crystal & symmetry & functional & real permittivity ε′ at 633 nm & imaginary relative permittivity (2nk) at 633 nm \\
\hline
CrPtTi2 & #123 & r²SCAN & 2.0 & 23 \\
Pd3Y & #194 & r²SCAN & 9.4 & 15 \\
S8Sb3Ta & #166 & r²SCAN+rVV10 & 5.5 & 3.9 \\
Au9CuMg2 & #123 & r²SCAN & -11 & 4.0 \\
La2YIn & I4/mmm & r²SCAN & -6.6 & 23 \\
AuGaLaMg & #216 & r²SCAN & -12 & 15 \\
BaIrZn2Ge & P4/mmm & r²SCAN & 8.0 & 10 \\
Pt3Pu5 & #193 & r²SCAN & -2.2 & 26 \\
PtSe5Y6 & #12 & r²SCAN & -1.0 & 8.0 \\
Ba2Pd3AuGe4 & P-4m2 & r²SCAN & -8.8 & 11 \\
W2P3 & C2/m & r²SCAN & 8.2 & 16 \\
AlRhV6 & #200 & r²SCAN & -6.3 & 33 \\
Ga7In2 & #162 & r²SCAN & -24 & 38 \\
BeGa4Ir5 & #123 & r²SCAN & 2.1 & 16 \\
Au5Cu2La5 & #12 & r²SCAN & -9.6 & 12 \\
AlCu3Y2Zn4 & #115 & r²SCAN & -12 & 7.8 \\
AlFe2Mn & #216 & r²SCAN & -0.74 & 18 \\
MgHf2Pt3 & Imma & r²SCAN & -4.9 & 9.3 \\
Cu2Mg2Pd3 & #12 & r²SCAN & -7.0 & 12 \\
AlMo & #129 & r²SCAN & 17 & 14 \\
B11 ZrAg & P4/nmm & r²SCAN & 3.7 & 27 \\
InY5 & #123 & r²SCAN & 0.20 & 14 \\
AgAlAuCu & #216 & r²SCAN & -12 & 1.6 \\
CuLaNiZn2 & #44 & r²SCAN & -11 & 17 \\